triclinic AlSCl (space group P1̄)
functional: r2SCAN+D3(BJ)
atomic volume: 23.7 Å3/atom

BaTa2O6 (space group P4/mmm)
functional: r2SCANh
atomic volume: 14.0 Å3/atom